Within r²SCAN+rVV10, B₃O₄Cl (C2, monoclinic) is found to have a volume of 12.3 A^3/atom.

Within HSE (33% exact exchange) defect energies with mass action, CuInSe₂ with Zn impurities at 10^15 cm⁻³, obtained under growth conditions of T = 350 °C, anion share 1 and Cu share 0.86 is found to have a log10 of the free hole concentration p in cm⁻³ of 17.78, a base-10 logarithm of the compensating charge per cubic centimeter of 13.12 and a supersaturation in energy terms of -0.739 eV.

Within r²SCAN+rVV10, YCsTe₂ (R3̄m, rhombohedral) is found to have a large-polaron mass m_pol (electrons) of 0.658 m_0, a dimensionless Fröhlich parameter α (electrons) of 1.64, a large electron polaron binding energy of 33.2 meV, a mode-averaged longitudinal polar-optical phonon energy of 20 meV and a static dielectric constant used in the polaron calculation of 11.4.

PbCdO3 (Pm-3m) was studied in r²SCAN+rVV10, where its ρ equals 8.49 g/cm^3, its formation energy with respect to competing phases equals 521 meV per atom, its crystal binding energy relative to isolated atoms equals 3.25 eV per atom and its total DOS at the Fermi energy equals 0.07 per eV per atom.

Within r²SCAN+rVV10, Ca2BCF3 (Cmce) is found to have a ρ of 3.11 g/cm^3, a formation energy with respect to competing phases of 7 meV per atom and a crystal binding energy relative to isolated atoms of 5.92 eV per atom.

AgNCO (R3m, rhombohedral) was studied in PBE0@PBE, where its computed E_gap equals 4.19 eV.

Within PET-MAD-S 1.6 (machine-learned potential), WHfC (P3m1, trigonal) is found to have a lowest zone-center optical phonon frequency (negative if imaginary) of 107.3 1/cm.

Within the RPA on the volume (on PBEsol's orbitals), magnesium hexafluorozirconate (P4₂/mcm, tetragonal) is found to have a RPA atomic volume of 11.10 A^3/atom.